DFT results

Ag2SrSi2 (No. 139) by PET-OMAD-S (machine-learned potential) → cell volume V 195.3 Å³, number of formula units Z 2
CuRh (No. 141) by optPBE-vdW → unit cell volume 106.4 Å³, number of atoms in the cell 8
zinc-blende BP (F-43m) by GFN1-xTB (tight binding) → unit-cell volume 95.75 Å³, number of formula units Z 4
Fe3CoN4 (No. 7) by DFT (r2SCAN) → cell volume V 149.0 Å³, number of atoms in the cell 16